According to r2SCAN, Ba2CuSi (R3m) has an in-plane ρ_0 × λ (⊥ c) of 25.55 10⁻¹⁶ Ω m² and a ρλ figure of merit for c-axis transport of 68.52 10⁻¹⁶ Ω m². According to r²SCAN, against HSE06's band edges, Au on Mg's site in Mg3CdS4 (P-43m) has a donor ionization energy of 2.98 eV, an acceptor transition level relative to the valence band maximum of 1.77 eV, a trap depth of the deepest defect level, relative to the nearest band edge of 1.77 eV, a defect luminescence band maximum of 1.66 eV and a classical barrier for nonradiative carrier capture of 1.98 eV. According to HSE06, Mg₄K₂Cs₂SbAs₃ (I4mm) (-0.75% biaxial strain in the (001) plane) has a calculated band gap of 1.58 eV. According to r2SCAN, GaNaH₄ (Cmcm) has a F_vib including zero-point energy at 50 K of 133 meV per atom, a F_vib including zero-point energy at 100 K of 131 meV per atom, a F_vib including zero-point energy at 200 K of 120 meV per atom, a F_vib including zero-point energy at 298 K of 103 meV per atom, a F_vib including zero-point energy at 600 K of 25 meV per atom and a F_vib including zero-point energy at 1000 K of -123 meV per atom.